{"formula": "EuF2", "sg": "Fm-3m", "xc": "PBEsol", "cell volume (Z = 4) [Å³]": 191.2}
{"formula": "Pt₃Se₄Te₂", "sg": "#156", "xc": "r2SCAN+D3(BJ)", "cell volume V [Å³]": 197.1, "number of formula units Z": 1}